Simulation summary

| crystal | space group | system | method | remark | result |
|---|---|---|---|---|---|
| Pd₂Au₅Zn | Pbam, #55 | - | GAM | - | mean density of states in a window of roughly ±0.4 eV centred on E_F 0.269 states/eV per atom |
| TaMo3S6Se2 | P-6m2 | neutral Se vacancy, 48-atom cell | r²SCAN | - | mean density of states in a window of roughly ±0.4 eV centred on E_F 0.177 states/eV per atom |
| TaCu₆Al₅ | Cmmm, #65 | - | LDA | - | mean density of states in a window of roughly ±0.4 eV centred on E_F 0.395 states/eV per atom |
| Mn3Fe7Pt2Pd2 | P4mm | - | PBEsol | not the ground state; doubtful | mean density of states in a window of roughly ±0.4 eV centred on E_F 1.099 states/eV per atom; near-E_F spin polarization -2.58 % |
| W6AgSe8 | R-3 | - | optB88-vdW | - | mean density of states in a window of roughly ±0.4 eV centred on E_F 0.552 states/eV per atom |
| CaPtGa | P-6m2 | neutral Pt vacancy, 36-atom cell | HISS | - | mean density of states in a window of roughly ±0.4 eV centred on E_F 0.449 states/eV per atom |
| ZrTiSi4 | P-1 | +1.5% shear strain between [100] and [010] | MN15-L | - | mean density of states in a window of roughly ±0.4 eV centred on E_F 0.263 states/eV per atom |
| NiSi2 | Fm-3m | - | PBEsol | - | mean density of states in a window of roughly ±0.4 eV centred on E_F 0.296 states/eV per atom |
| La₃In₄Ge | I4/mcm, #140 | point defect Va_{In}×, 32 atoms per supercell | optPBE-vdW | - | mean density of states in a window of roughly ±0.4 eV centred on E_F 0.705 states/eV per atom |
| Zr₅Te₆ | P3̄m1, #164 | - | vdW-DF3-opt2 | - | mean density of states in a window of roughly ±0.4 eV centred on E_F 0.631 states/eV per atom |
| NiAs-type aluminum monophosphide | P6₃/mmc, #194 | point defect Sb_{P}, 1-in-18 replacement | HSE06 | - | mean density of states in a window of roughly ±0.4 eV centred on E_F 0.138 states/eV per atom |
| Mg4ZnCd3Al4 | P-43m | - | MS-PBEl | - | mean density of states in a window of roughly ±0.4 eV centred on E_F 0.358 states/eV per atom |
| NbW₃S₆Se₂ | P3m1, #156 | point defect Va_{W}× (site 3 of 3), 48 atoms per supercell | optB88-vdW | - | mean density of states in a window of roughly ±0.4 eV centred on E_F 0.359 states/eV per atom |
| Mg₄RhNi₂Ag | R3̄m, #166 | - | r²SCAN | - | mean density of states in a window of roughly ±0.4 eV centred on E_F 0.431 states/eV per atom |
| Co₄Ni₂AlIn₅ | I4/mmm, #139 | - | LDA | - | mean density of states in a window of roughly ±0.4 eV centred on E_F 0.647 states/eV per atom |
| W₅Si₃ (pentatungsten trisilicide) | I4/mcm, #140 | pressurized to 12 GPa | r2SCAN+SOC | - | mean density of states in a window of roughly ±0.4 eV centred on E_F 0.505 states/eV per atom |
| Co₇Cu | R3̄m, #166 | point defect Fe_{Co} (site 4 of 4), 14.3% Fe substitution | r²SCAN | - | mean density of states in a window of roughly ±0.4 eV centred on E_F 0.730 states/eV per atom; near-E_F spin polarization -64.28 %; M_tot per cell 13.65 μB; largest atomic spin magnetic moment 2.840 μB |
| FeGa | R3̄m, #166 | point defect In_{Ga} (site 1 of 3), 1-in-13 replacement | PBEsol | - | mean density of states in a window of roughly ±0.4 eV centred on E_F 0.751 states/eV per atom; near-E_F spin polarization -37.23 %; M_tot per cell 24.03 μB; largest atomic spin magnetic moment 2.147 μB |
| Ca₃Hf₂Te₇ | I4/mmm, #139 | - | PBEsol | - | mean density of states in a window of roughly ±0.4 eV centred on E_F 0.269 states/eV per atom |
| BaAgZn₂ | R3̄m, #166 | point defect Bᵢ×, 32 atoms per supercell | PBEsol | - | mean density of states in a window of roughly ±0.4 eV centred on E_F 0.575 states/eV per atom |
| In5AlP3Sb3 | Amm2 | +2.4% uniaxial strain along [010], other dimensions held | LDA | - | mean density of states in a window of roughly ±0.4 eV centred on E_F 0.395 states/eV per atom |
| Mo2FePt9 | P4/mmm | on the lattice of Cr2FePt9 | PBEsol | doubtful | mean density of states in a window of roughly ±0.4 eV centred on E_F 1.054 states/eV per atom; near-E_F spin polarization -34.00 %; isotropic shear modulus μ (Hill approximation) 122.6 GPa; VRH Young's modulus 326.0 GPa; elastic modulus C11 430.1 GPa; elastic modulus C12 266.0 GPa |
| Mn₂PtGe | P4/mmm, #123 | - | optB88-vdW | - | mean density of states in a window of roughly ±0.4 eV centred on E_F 0.855 states/eV per atom; near-E_F spin polarization -32.35 %; largest atomic spin magnetic moment 3.018 μB |
| Au₂InSb | P2₁/m, #11 | P21/m-type order, 60% pairs of dissimilar atoms | PBEsol | - | mean density of states in a window of roughly ±0.4 eV centred on E_F 0.408 states/eV per atom |